First-principles data

With GFN1-xTB (tight binding), we obtain for trigonal GeSi3Sn2 (P3m1) an atomic volume of 26 Å³ per atom.